{"formula": "SrBiO₅As", "sg": "P1̄", "xc": "r²SCAN", "4p-projected electron count per As site in the occupied bands": 1.2, "centre of gravity of the occupied As 4p states with respect to the top of the valence band [eV]": -4.78, "2p-projected electron count per O site in the occupied bands": 5.0, "centre of gravity of the occupied O 2p states with respect to the top of the valence band [eV]": -2.38}
{"formula": "MnZnF₆", "sg": "R3̄", "xc": "r2SCAN+U", "Zn root mean square displacement (1D RMSD) at 0 K [angstrom]": 0.043, "Mn root mean square displacement (1D RMSD) at 0 K [angstrom]": 0.037, "F root mean square displacement (1D RMSD) at 0 K [angstrom]": 0.062}
{"formula": "YB₁₂", "sg": "Fm3̄m", "case": "at 600 kelvin", "xc": "r²SCAN", "remark": "metallic, and in good metals electrons carry most of the heat; by r2SCAN, their part is 83 W/(m K) at 300 K; the lattice part leaves out scattering by electrons, so may be too high", "lattice thermal conductivity [W/mK]": 15, "phonon thermal conductivity of the isotopically pure crystal [W/mK]": 16, "phonon thermal conductivity for a grain size of 100 nm [W/mK]": 12, "lattice thermal diffusivity [mm²/s]": 3.7, "volumetric heat capacity at constant volume [MJ/(m³ K)]": 4.18, "anharmonic phonon line width in % of frequency (heat-capacity-weighted average)": 1.7}
{"formula": "HfCe₂Rb₃Se₆", "sg": "C2/m", "xc": "r2SCAN+rVV10", "average partial charge on rubidium by Bader partitioning [e]": 0.77, "average partial charge on cerium by Bader partitioning [e]": 1.74, "average partial charge on hafnium by Bader partitioning [e]": 2.04, "average partial charge on selenium by Bader partitioning [e]": -1.31}
{"formula": "ZnMg₂P₂", "sg": "P3m1", "xc": "LAK", "calculated VBM–CBM gap [eV]": 1.6}
{"formula": "In₄AgPd₂Ba", "sg": "R3̄m", "xc": "r²SCAN", "Ba-5d N(E_F) per eV per Ba atom": 0.57, "Pd-4d N(E_F) per eV per Pd atom": 0.23, "Ag-4d N(E_F) per eV per Ag atom": 0.058, "In-5s N(E_F) per eV per In atom": 0.055, "In-5p N(E_F) per eV per In atom": 0.44}
{"formula": "Rb3PtH5", "sg": "P4/mbm", "xc": "r²SCAN", "m_h* (ab plane) [m0]": 1.2, "c-axis hole effective mass [m0]": 1.2}
{"formula": "ZrBiSrCs₃Te₃", "sg": "P2₁", "xc": "r²SCAN", "modulus of elasticity in shear [GPa]": 5, "elastic modulus [GPa]": 14}
{"formula": "TlPb2Cl5", "sg": "P21/c", "xc": "r2SCAN and r2SCAN+rVV10", "ω_LO,max [cm⁻¹]": 226}
{"formula": "HgAg₂CeCl₈", "sg": "P2/m", "xc": "r2SCAN+rVV10 shifted to the HSE06 gap", "calculated energy difference ΔE (absorption onset minus band gap) [eV]": 0.15, "lowest photon energy with direct absorption coefficient α_dir ≥ 10 μm⁻¹ [eV]": 2.32, "optical absorption coefficient for vertical transitions at a wavelength of 589 nm [per μm]": 0.94, "η_max of an ideal 0.5 μm thick solar cell (direct transitions only) [%]": 20.1}
{"formula": "double perovskite MoCaSr₂O₆", "case": "V(Mo) center", "xc": "r2SCAN with HSE06 band edges", "acceptor ionization energy (0/1-) [eV]": 2.18, "acceptor level (0/1-) below E_c [eV]": 1.60, "double acceptor level (1-/2-) above E_v [eV]": 2.22, "double acceptor level (1-/2-) below E_c [eV]": 1.56, "transition level (2-/4-) above E_v [eV]": 3.10, "transition level (2-/4-) below E_c [eV]": 0.69}
{"formula": "ZrHfO₄", "sg": "Pc", "case": "(W(Hf) + Y(Hf)) complex, atomically ordered alloy", "xc": "HSE", "remark": "some electrons of W_Hf–Y_Hf(-4) may be the host's own; some electrons of W_Hf(-3) may be the host's own", "pairing energy (W(Hf)³⁻ + Y(Hf)¹⁻ ⇌ (W(Hf)–Y(Hf))⁴⁻, isolated defects minus complex) [eV]": -0.23}
{"formula": "Bi₂Sr₂Se₅", "sg": "P3̄m1", "xc": "r2SCAN+rVV10", "m_h* (ab plane) [m0]": 0.56, "c-axis hole effective mass [m0]": 15}
{"formula": "VRu3", "sg": "Pmm2", "xc": "r²SCAN", "V-3d N(E_F) per eV per V atom": 1.07, "Ru-4d N(E_F) per eV per Ru atom": 0.70}
{"formula": "TaLiO₂", "sg": "P6₃/mmc", "case": "S(O) center, Δμ at the growth limit of lowest defect ΔH_f", "xc": "r2SCAN with HSE06 band edges", "defect formation energy ΔH_D,q (q = 0, E_F = E_V) [eV]": 1.79, "defect formation energy ΔH_D,q (q = -1, E_F = E_V) [eV]": 4.52, "defect formation energy ΔH_D,q (q = -2, E_F = E_V) [eV]": 7.37}
{"formula": "Pb₂SiO₄", "sg": "P1̄", "case": "p-type transport", "xc": "HSE06 + SOC", "peak τ-scaled power factor σS²/τ at room temperature [×10¹⁰ W/(m K² s)]": 7.5, "peak τ-scaled power factor σS²/τ at 600 K [×10¹⁰ W/(m K² s)]": 13, "peak τ-scaled power factor σS²/τ at 900 K [×10¹⁰ W/(m K² s)]": 15}
{"formula": "WMoB₂O₆", "sg": "R3̄", "xc": "r2SCAN+U", "modulus of elasticity in shear [GPa]": 78, "elastic modulus [GPa]": 205}
{"formula": "C11H11NO3", "sg": "P-1", "xc": "r2SCAN+rVV10", "calculated minimum direct energy gap [eV]": 2.58}
{"formula": "ZrRhIn5", "sg": "P4/mmm", "xc": "r²SCAN", "remark": "metallic, and in good metals electrons carry most of the heat", "Wiedemann–Franz estimate of κ_e at room temperature [W/mK]": 36, "Pugh ratio (K/G)": 2.40, "compressional wave velocity [km s⁻¹]": 4.17, "transverse speed of sound [km s⁻¹]": 2.15, "mean acoustic wave velocity [km s⁻¹]": 2.41, "Debye temperature T_D [K]": 258, "minimum lattice thermal conductivity [W/mK]": 0.61}
{"formula": "MoYON₂", "sg": "P1", "xc": "r²SCAN", "Y-4d N(E_F) per eV per Y atom": 0.087, "Mo-4d N(E_F) per eV per Mo atom": 0.82, "O-2p N(E_F) per eV per O atom": 0.067, "N-2p N(E_F) per eV per N atom": 0.12}
{"formula": "Pt₂NiCo", "sg": "P4/mmm", "xc": "r²SCAN", "optical dielectric constant (real part, 633 nm)": -5.9, "absorptive part ε_2 of the complex permittivity for 633 nm light": 29}
{"formula": "CaSr₃Te₄", "sg": "Cmmm", "xc": "r2SCAN+rVV10", "Sr root mean square displacement (1D RMSD) at 0 K [angstrom]": 0.045, "Ca root mean square displacement (1D RMSD) at 0 K [angstrom]": 0.056, "Te root mean square displacement (1D RMSD) at 0 K [angstrom]": 0.041}
{"formula": "Y5BSe4", "sg": "I4/m", "xc": "r²SCAN", "elastic modulus c16 [GPa]": 15.4}
{"formula": "SnSb₄Te₇", "sg": "P3̄m1", "xc": "HSE", "calculated minimum direct energy gap [eV]": 0.42, "bandgap calculated with spin–orbit coupling (SOC) [eV]": 0.00}
{"formula": "baddeleyite-type HfO₂", "case": "(Ti(Hf) + V(Hf)) complex", "xc": "HSE", "remark": "Ti_Hf–v_Hf(-4) may not be converged; Ti_Hf–v_Hf can rearrange into a lower defect; v_Hf(-4) may not be converged", "pairing energy (Ti(Hf)⁰ + V(Hf)⁴⁻ ⇌ (Ti(Hf)–V(Hf))⁴⁻, isolated defects minus complex) [eV]": 0.66}
{"formula": "VCa₂BaF₈", "sg": "P2/m", "xc": "r2SCAN+U", "elastic modulus c11 [GPa]": 87.2, "elastic modulus c12 [GPa]": 52.3, "elastic modulus c13 [GPa]": 48.6, "elastic modulus c22 [GPa]": 127, "elastic modulus c23 [GPa]": 53.4, "elastic modulus c33 [GPa]": 142}
{"formula": "CoCuF₃", "sg": "Pmn2₁", "xc": "r2SCAN+U", "magnetic moment per atom [μB/atom]": 0.0}
{"formula": "Pd₂Mg₅Sr", "sg": "Immm", "xc": "r²SCAN", "enthalpy of formation [eV/atom]": -0.4}
{"formula": "AgTl₃I₅", "sg": "P6̄2c", "xc": "HSE", "calculated minimum direct energy gap [eV]": 1.64, "bandgap calculated with spin–orbit coupling (SOC) [eV]": 1.41, "calculated lowest direct bandgap including spin-orbit interaction [eV]": 1.49}
{"formula": "BaTeSe", "sg": "Cc", "xc": "r2SCAN+rVV10", "conduction-band effective mass [m0]": 0.21}
{"formula": "SrCa2AsCl3", "sg": "P4/mmm", "xc": "r2SCAN+rVV10", "ΔE_hull [meV/atom]": 41, "cohesion energy [eV/atom]": 4.26, "crystal density [g cm⁻³]": 2.91}
{"formula": "Mo₄V₈Ga₃S₂₄", "sg": "P1", "xc": "r²SCAN", "average volume per atom [Å³ per atom]": 18}